With r²SCAN, we obtain for ThCr2Si2-type BaCo$_2$As$_2$ a unit cell volume of 197.8 Å³ and a number of formula units Z of 2. Calculations on AuHg$_5$ (space group P2$_1$/m) with r²SCAN yield a volume of the conventional unit cell (Z = 2) of 291.3 Å³. Calculations on C$_{21}$H$_{15}$ClO (space group Cc) with r2SCAN+rVV10 yield a unit-cell volume (Z = 4) of 1500 Å³. With r2SCAN+rVV10, we obtain for HfCu$_2$Zn (space group Fm$\bar{3}$m) a unit-cell volume of 226.2 Å³ and a number of atoms in the cell of 16. Calculations on Ge$_2$SeTe (space group Pmc2$_1$) with rev-vdW-DF2 yield a unit cell volume (8 atoms) of 209.2 Å³ and a volume per atom of 26.15 Å³. Calculations on Na$_2$Sb$_2$SeS$_3$ (space group C2/m) with PBEsol yield a volume of the conventional unit cell of 739.8 Å³ and a number of atoms in the cell of 32. Calculations on Ba$_4$Ge$_3$S$_9$Cl$_2$ (space group P6$_3$) with PBE yield a unit-cell volume of 1056 Å³, a number of formula units Z of 2 and a volume per atom of 29.34 Å³. Calculations on LiAlI$_4$ (space group I$\bar{4}$) with r2SCAN+D3(BJ)-ATM (remark: doubtful: it relaxed to a cell whose proportions differ from the given one's by over 8%) yield a cell volume of 469.0 Å³ and a number of atoms in the cell of 12. With r²SCAN, we obtain for hocartite (Ag$_2$FeSnS$_4$) a unit cell volume of 365.8 Å³ and a number of formula units Z of 2. Calculations on Zr$_2$TiGe$_6$ (space group C222) with r2SCAN+SOC yield a cell volume V of 312.9 Å³ and a number of atoms in the cell of 18. Calculations on SnSi3 (space group P3m1) with PBEsol yield a unit cell volume of 93.06 Å³ and a number of formula units Z of 1. Calculations on Sc$_3$AuAl$_2$ (space group P4/mmm) with HSE06 yield a unit cell volume of 116.4 Å³ and a number of atoms in the cell of 6. With PBE, we obtain for Li$_2$NCl (space group P$\bar{6}$m2) a unit cell volume (8 atoms) of 105.7 Å³. Calculations on SnWO$_5$ (space group Pm) with PBE yield a cell volume V (Z = 1) of 98.46 Å³ and a volume per atom of 14.07 Å³. With PET-OMat-S (machine-learned potential), we obtain for LaGa2Si2 (space group P-3m1) a unit cell volume of 110.6 Å³ and a number of formula units Z of 1. With r²SCAN, we obtain for WMn$_3$Al$_4$Si$_4$ (space group P4/mmm) a cell volume V of 154.4 Å³ and a number of formula units Z of 1. Calculations on Cu3Ge (space group Pm-3m) with r²SCAN yield a unit cell volume (4 atoms) of 49.59 Å³. Calculations on Mo3Zn5Al4 (space group I4/mmm) with r²SCAN yield a volume of the conventional unit cell of 344.4 Å³ and a number of atoms in the cell of 24. Calculations on FrCsKNbO4 (space group I-4) with r²SCAN yield a cell volume V of 384.7 Å³ and a number of formula units Z of 2. Calculations on BaSnSb$_2$S$_6$ (space group P$\bar{1}$) with r²SCAN yield a volume of the conventional unit cell (20 atoms) of 559.0 Å³ and a volume per atom of 27.95 Å³. Calculations on wurtzite CdTe (space group P6$_3$mc) with MACE-MPA-0 (machine-learned potential) yield a volume of the unit cell (4 atoms) of 147.4 Å³. With PBEsol, we obtain for SnSi$_5$C$_2$ (space group P$\bar{4}$2m) a unit cell volume of 124.9 Å³, a number of formula units Z of 1 and a volume per atom of 15.61 Å³. Calculations on Bi$_2$SnSe$_4$ (space group P3m1) with r2SCAN+rVV10 yield a cell volume of 205.9 Å³ and a number of formula units Z of 1. With HSE06, we obtain for AgAsO$_3$ (space group C2/m) a unit cell volume of 245.2 Å³ and a number of formula units Z of 4.